Within r2SCAN+D3(BJ), BiS2Sb3Te4 [Pm, #6] is found to have a formation energy per atom of -0.20 eV per atom.